Crystal, Space group, Theory, Remark, Net magnetic moment [μB/formula unit]
monoclinic C3GeV6, "P21/m, monoclinic", r²SCAN, -, 0.00
tetragonal Cl2PdSe4, "I4mm, tetragonal", r2SCAN+rVV10, -, 0.00
monoclinic AsCoCrO5, "C2/c, monoclinic", HSE, -, 0.00
tetragonal Fe4Hf5Mn, "P4/mmm, tetragonal", TM, -, 0.29
RuNi3Pt2, Amm2, GGA-PBEsol, another spin order may be lower, 2.38
hexagonal Co4GeSn, "P-6m2, hexagonal", GGA-PBE, another spin order may be lower, 2.02
tetragonal Co2Sc2Sn, "P4/mbm, tetragonal", r²SCAN, the magnetic order is undecided, 0.00
orthorhombic Co2PtTi, "Cmmm, orthorhombic", GGA-PBEsol, another spin order may be lower, 1.46
trigonal F6KLiZr, "P-31c, trigonal", GGA-PBE, -, 0.00
tetragonal CoSiY, "P4/nmm, tetragonal", r²SCAN, -, 0.00
cubic Be3Cu12Si4, "I-43d, cubic", r²SCAN, -, 0.00
triclinic Gd3O24Y13, "P1, triclinic", r²SCAN, the magnetic order is undecided, 7.00